MgV2O5 (Cmcm), at 3 GPa
functional: DFT (r2SCAN)
V/N: 12.3 Å^3/atom

MgLaCo2Sb2 (P-3m1, No. 164)
functional: WC
V/N: 19.7 Å^3/atom

D03 Fe3Al, +1.2% equibiaxial strain in (111)
functional: PET-OMat-S (machine-learned potential)
V/N: 12.0 Å^3/atom

YWB4 (P6/mmm, No. 191)
functional: PET-OMat-S (machine-learned potential)
V/N: 10.1 Å^3/atom